Computed values

triclinic Li3CoO4 (#2) | r²SCAN+U | density: 3.69 g/cm³ | energy above competing phases: 68 meV/atom
tetragonal RbNbO3 (#99) | DFT-r2SCAN | density: 4.64 g/cm³ | energy above competing phases: 19 meV/atom | cohesive energy: 5.85 eV/atom
hexagonal LiCaPb (#187) | DFT-r2SCAN | density: 5.46 g/cm³ | energy above competing phases: -23 meV/atom | cohesive energy: 2.76 eV/atom | states at Fermi level: 0.33 per eV per atom
monoclinic Bi2S3 (#11) | DFT-r2SCAN | density: 6.39 g/cm³ | energy above competing phases: 44 meV/atom | cohesive energy: 3.07 eV/atom [experiment: Bi2S3 (Pnma): cohesive energy = 1393.7 kJ/mol (298 K, standard enthalpy of atomisation); Bi2S3 (bismuthinite, stibnite type, Pnma): density = 6.8081 g/cm³ (299 K, X-ray diffraction)]
tetragonal PON (#119) | DFT-r2SCAN | density: 2.58 g/cm³ | energy above competing phases: -55 meV/atom | cohesive energy: 4.95 eV/atom
Ba2LaTaO6 (C2/m) | DFT-r2SCAN | density: 7.08 g/cm³ | energy above competing phases: -31 meV/atom | cohesive energy: 6.68 eV/atom
hexagonal BaPdBi (#194) | DFT-r2SCAN | density: 7.87 g/cm³ | energy above competing phases: -15 meV/atom | cohesive energy: 3.66 eV/atom | states at Fermi level: 0.85 per eV per atom
tetragonal MgInGaTe4 (#82) | r²SCAN+rVV10 | density: 5.12 g/cm³ | cohesive energy: 3.09 eV/atom
monoclinic PbV2O6 (#12) | r²SCAN+rVV10 | density: 5.16 g/cm³ | cohesive energy: 5.65 eV/atom [experiment: PbV2O6 (Pnma): density = 5.88 g/cm³]
trigonal GeBr (#164) | r²SCAN+rVV10 | density: 4.25 g/cm³ | energy above competing phases: 27 meV/atom | cohesive energy: 3.17 eV/atom
orthorhombic NaCdBi (#62) | DFT-r2SCAN | density: 6.62 g/cm³ | cohesive energy: 1.82 eV/atom | states at Fermi level: 0.03 per eV per atom
rhombohedral ZnFeO3 (#146) | r²SCAN+U | density: 5.63 g/cm³ | energy above competing phases: 107 meV/atom